Simulation summary

AgGeSiAsP2 (P1, no. 1) was studied in optB86b-vdW (remark: doubtful: it includes the strain energy of another functional's geometry), where its enthalpy of mixing ΔH_mix from the Cm end members AgGeSiP3 and AgGeSiAs3 equals 5.654 meV/atom.